Crystal & Symmetry & System & Theory & Remark & Result \\
\hline
stannite Ag2ZnGeS4 & - & - & PBEsol & - & hole effective mass (harmonic mean over directions) 0.242 m_0; modulus of rigidity (Hill average) 21.83 GPa; E$_{VRH}$ 59.33 GPa; c$_{11}$ 82.77 GPa; c$_{12}$ 59.16 GPa \\
GdCuF6 & R-3m & on the lattice of LaCuF6 & PBEsol+SOC & doubtful & electron effective mass 1.08 m_0 \\
monoclinic BiCmBr$_6$ & C2 & - & r²SCAN+rVV10 & - & ΔE$_f$ -1.41 eV/atom \\
Cu8Si & I4/mmm & neutral Si vacancy, Si-rich & r2SCAN & - & formation enthalpy 1.14 eV \\
trigonal O6 Ru1 Te1 Tl1 & P312 & - & r2SCAN & - & Weiss constant θ -203 K \\
tetragonal Ca2 Ir1 N2 Ni1 & P4$_2$/mnm & - & r2SCAN & - & unscreened free-carrier plasma energy ħω_p 4.34 eV; smallest principal Drude plasma energy ħω_p 1.61 eV; lowest plasmon energy ħω_pl 12.27 eV; plasmonic quality factor −ε$_1$/ε$_2$ at 633 nm 0.08; solar absorptance of an opaque sample 49 % \\
monoclinic As3 Sb1 Si2 Zn2 & C2 & - & HSE06 & - & calculated E$_g$ (direct) 1.401 eV; hole effective mass (harmonic mean over directions) 0.183 m_0 \\
Ca2Pt3CuSi4 & P-4m2 & - & PBEsol+SOC & - & SC transition temperature (mu star = 0.10) 1.6 K; SC transition temperature (mu star = 0.16) 0.54 K \\
MnTiO3 & R3c & - & r2SCAN & - & maximum altermagnetic spin splitting 0.07 eV; mean altermagnetic band splitting 0.015 eV; stabilization energy of the best altermagnetic state over the best non-altermagnetic state 4.7 meV per magnetic atom \\
trigonal S7 Se1 Ti2 Zr2 & P3m1 & - & PET-OMat-S+D3(BJ) (machine-learned potential) & - & volume per atom 20.3 Å³/atom \\
tetragonal O4 Pu1 Rb2 & I4/mmm & - & r²SCAN shifted to the HSE06 gap & - & calculated excess of the optical onset over the energy gap 1.23 eV; direct absorption edge (α = 10 μm⁻¹) 3.79 eV; direct-transition absorption coefficient α(589 nm) 0.00 per μm; photovoltaic efficiency limit of a 0.5 μm film from direct optical transitions 0.4 % \\
Sc4Ga2O & I4/mmm & - & r²SCAN+rVV10 & - & shear modulus 61 GPa; E 151 GPa \\
trigonal Al2 C4 Ta3 Ti3 & P$\bar{3}$m1 & - & r²SCAN+SOC & - & ΔE$_f$ -0.81 eV/atom \\
orthorhombic Ag2 Br2 Cl2 Pd1 & Cmce & - & r²SCAN+rVV10 & - & m$_e$* (DOS) 3.7 m_0; effective conduction band density of states (300 K) 1.8e+20 cm⁻³; energy distance from the lowest conduction band to the next 0.00 eV; hole mass 0.91 m_0; hole DOS effective mass 2.0 m_0; valence band effective density of states N$_v$ at 300 K 7.3e+19 cm⁻³ \\
I-4 ZnAl2Te4(100) on Pca21 PtGeSe(010) & - & - & r²SCAN+rVV10 with HSE06 band edges & - & valence band offset of the film with respect to the substrate -0.16 eV; conduction band offset of the film with respect to the substrate 1.14 eV \\
sapphire (Al$_2$O$_3$) & - & nearest-neighbor Y$_\text{Al}$–O$_\text{i}$ pair & r2SCAN & - & transition level ε(2+/+) measured from the VBM -0.37 eV; transition level ε(+/0) measured from the VBM 0.60 eV \\
monoclinic O6 P2 Rb2 Sr1 & C2/m & - & HSE06 & - & calculated direct band gap 6.79 eV; calculated band gap in the presence of spin-orbit coupling 6.19 eV \\
monoclinic As1 In3 S3 & Cm & - & r²SCAN+rVV10 & - & vibrational contribution to the free energy at 50 K 32 meV atom⁻¹; vibrational contribution to the free energy at 100 K 26 meV atom⁻¹; vibrational contribution to the free energy at 298 K -28 meV atom⁻¹; vibrational contribution to the free energy at 600 K -170 meV atom⁻¹; vibrational contribution to the free energy at 1000 K -417 meV atom⁻¹ \\
cubic Nb3 Ni1 & Pm$\bar{3}$n & - & PET-OMat-S (machine-learned potential) & - & lowest zone-center optical phonon frequency (negative if imaginary) 115.7 cm-1 \\
ScAgSn & F-43m & 119Sn Mössbauer spectrum & r2SCAN & - & Sn isomer shift relative to CaSnO$_3$ or SnO$_2$ 1.66 mm/s; quadrupolar splitting for Sn 0.00 mm/s \\
monoclinic Fe1 Na2 O4 Rh1 & P2/m & - & r²SCAN+U & - & mean Fe spin magnetic moment including the spin polarization it induces 5 Bohr magnetons \\
trigonal Mn1 O6 Sn1 Te1 & P$\bar{3}$1c & - & r²SCAN+U & - & number of 3d electrons per manganese atom in filled states 5.1; centre of gravity of the occupied Mn 3d states with respect to the top of the valence band -1.81 eV; number of 5s electrons per tin atom in filled states 0.6; centre of gravity of the occupied Sn 5s states with respect to the top of the valence band -6.98 eV; number of 5p electrons per tin atom in filled states 0.9; centre of gravity of the occupied Sn 5p states with respect to the top of the valence band -4.58 eV \\
TaPd8 & I4/mmm & - & PBEsol & - & lowest zone-center optical phonon frequency (negative if imaginary) 113.7 cm-1 \\
Mg4AuGe & P4/mmm & - & r2SCAN & - & volume-normalised absorption cross-section of a small spherical particle in water over 400–700 nm 21 μm²/μm³; volume-normalised absorption cross-section of a small spherical particle in water over 700–1350 nm 6.5 μm²/μm³ \\
tetragonal Ba1 Ca2 Ga2 & I4/mmm & - & r2SCAN & - & Ba 5d contribution to N(E$_F$) in states per eV per Ba atom 1.15; Ca 3d contribution to N(E$_F$) in states per eV per Ca atom 0.49; Ga 4s contribution to N(E$_F$) in states per eV per Ga atom 0.027; Ga 4p contribution to N(E$_F$) in states per eV per Ga atom 0.84 \\
tetragonal Ba1 Fe1 Ni1 P2 & I$\bar{4}$m2 & - & r2SCAN & - & ΔE$_f$ -0.87 eV/atom \\
tetragonal Ir8 V1 & I4/mmm & - & r2SCAN & metallic, and in good metals electrons carry most of the heat & B/G ratio 1.61; P-wave velocity V$_P$ 5.63 km/s; transverse wave speed c$_T$ 3.28 km/s; mean sound speed 3.64 km/s; Debye temperature 449 K; minimum lattice thermal conductivity 1.2 W/(m·K) \\
triclinic In2 Se3 Te1 Zn1 & P1 & - & r²SCAN+rVV10 & - & phonon cutoff frequency 231 cm-1; highest LO phonon frequency at Γ 231 cm-1; average phonon wavenumber 133 cm-1; Θ$_D$ from the first moment of the phonon DOS 255 K; ZPE 24.7 meV atom⁻¹ \\
Y2NiGa10 & I4/mmm & - & r2SCAN & - & interband contribution to ε$_2$ at 0.5 eV 99; interband contribution to ε$_2$ at 0.75 eV 57; interband contribution to ε$_2$ at 1 eV 27; interband contribution to ε$_2$ at 1.25 eV 27; interband contribution to ε$_2$ at 1.5 eV 30; interband contribution to ε$_2$ at 2 eV 36 \\
Zr2IrAs & P21/m & - & r2SCAN & metallic, and in good metals electrons carry most of the heat & B/G ratio 2.12; P-wave velocity V$_P$ 5.03 km/s; transverse wave speed c$_T$ 2.71 km/s; mean sound speed 3.02 km/s; Debye temperature 336 K; minimum lattice thermal conductivity 0.81 W/(m·K) \\
amorphous Si$_{57}$N$_{37}$H$_6$ (2.609 g/cc) & - & - & r²SCAN+rVV10 & a learned potential made the glass & E 166 GPa; avg. bond length 1.958 Å; ΔE$_f$ -0.541 eV/atom; hydrostatic pressure -1.7 GPa \\
Ba4Nb12O19 & Pmmm & - & r2SCAN & - & ΔE$_f$ -2.68 eV/atom \\